- CaTi2O4-type MgCr2O4: PBEsol, at 300 K with vibrations, on the crystal relaxed again in that cell volume 258.7 Å³, number of atoms in the cell 28
- G-phase Ti6Ni16Ge7: DFT (PBE) unit-cell volume 1476 Å³, number of formula units Z 4, volume per atom 12.72 Å³
- ZrCu8Cd3 (R3m, No. 160): r2SCAN meta-GGA unit cell volume (hexagonal axes, 36 atoms) 515.2 Å³
- TaPtGe (P2_1/m, No. 11): r2SCAN meta-GGA cell volume (6 atoms) 97.16 Å³
- HfNb2O5 (I-4m2, No. 119): r2SCAN meta-GGA unit cell volume (144 atoms) 1853 Å³
- CaWO4 (I41/a): DFT (PBEsol) volume of the conventional unit cell 308.2 Å³, number of atoms in the cell 24
- KNaS (P-43m, No. 215): HSEsol volume of the unit cell 330.0 Å³, number of atoms in the cell 12, volume per atom 27.50 Å³
- Hf2TaGe4Si2 (C222, No. 21): PET-OMat-S (machine-learned potential) unit cell volume 302.5 Å³, number of atoms in the cell 18, volume per atom 16.81 Å³
- LiBiZrF8 (I-4, No. 82): BEEF-vdW unit cell volume 308.0 Å³, number of atoms in the cell 22, volume per atom 14.00 Å³
- KTl2AgH4 (Imm2, No. 44): PET-MAD-S 1.6 (machine-learned potential) unit cell volume 293.8 Å³, number of atoms in the cell 16
- EuNi2Sb2 (I4/mmm, No. 139): r2SCAN meta-GGA volume of the conventional unit cell (Z = 2) 205.3 Å³, volume per atom 20.53 Å³
- La2Pt3CuP4 (P-4m2, No. 115): r2SCAN meta-GGA cell volume V 177.9 Å³, number of formula units Z 1
- Ti4GeC2S (P-6m2, No. 187): r2SCAN meta-GGA cell volume V 103.2 Å³, number of formula units Z 1
- LaCoGe3 (I4mm, No. 107): optB86b-vdW conventional cell volume 185.4 Å³, number of atoms in the cell 10
- Ga5InN6 (P4/mmm, No. 123): DFT (PBEsol) unit cell volume (12 atoms) 120.5 Å³, volume per atom 10.04 Å³
- Nb4BeC2 (P-3m1, No. 164): r2SCAN meta-GGA unit-cell volume 92.89 Å³, number of formula units Z 1
- Yb2PdAuSb2 (P-4m2): HSE06 hybrid DFT unit cell volume 150.9 Å³, number of formula units Z 1, volume per atom 25.15 Å³
- SrCa3Hg2Sn2 (P-4m2, No. 115): DFT (PBE) volume of the conventional unit cell 236.9 Å³, number of formula units Z 1
- Na3BaEu2BiSb2 (Amm2, No. 38): r2SCAN+rVV10 volume of the conventional unit cell (Z = 2) 577.1 Å³
- AgAuBr2 (P3m1, No. 156): PBE+D3(BJ) cell volume V (Z = 2) 211.0 Å³, volume per atom 26.38 Å³
- Gd2CuHgAl6 (P4mm): PBE+U unit cell volume (Z = 1) 197.7 Å³
- FePS3 (P-1, No. 2): r2SCAN+rVV10 unit-cell volume (Z = 2) 192.5 Å³
- K2NaIBr2 (Immm, No. 71): vdW-DF unit cell volume (Z = 2) 443.7 Å³
- CaAl2Si2-type BaMg2As2: HSEsol volume of the unit cell (5 atoms) 131.7 Å³
- In3Ga2Te3Se2 (C2/m, No. 12): DFT (PBE) unit cell volume (20 atoms) 544.1 Å³, volume per atom 27.21 Å³
- SrAgTeF (P4/nmm): r2SCAN meta-GGA unit cell volume (Z = 2) 182.0 Å³
- La4IrO7 (C2/m, No. 12): r2SCAN meta-GGA unit cell volume (24 atoms) 372.2 Å³
- Mg2PtSi (P6_3/mmc, No. 194): DFT (PBE) cell volume 142.4 Å³, number of formula units Z 2
- GaSb3P3As (Pm, No. 6): SCAN+rVV10 unit-cell volume 182.1 Å³, number of formula units Z 1
- NaLi2RuF6 (R3, No. 146): r2SCAN meta-GGA conventional cell volume (hexagonal axes) 339.3 Å³, number of formula units Z 3
- In4PSb3 (Pmm2, No. 25): DFT (PBEsol) unit cell volume 256.9 Å³, number of atoms in the cell 8
- VP3 (Imm2, No. 44): r2SCAN meta-GGA cell volume V 113.4 Å³, number of formula units Z 2, volume per atom 14.17 Å³